compound; symmetry; theory; net magnetic moment [μB/formula unit]
Lu₂CoAl₃; P6₃/mmc, No. 194; DFT (r2SCAN); 0.00
Mn₃Pd; R3̄m, No. 166; DFT (r2SCAN); 3.6
RbCu₂VS₄; Ama2, No. 40; r2SCAN+rVV10; 0.00
Sn₂GeAs₄; P1̄, No. 2; r2SCAN+rVV10; 0.00